Rb3NbSe3Te (space group R3m, no. 160) by DFT-PBEsol -> volume of the unit cell (hexagonal axes) 863.8 Å³, number of atoms in the cell 24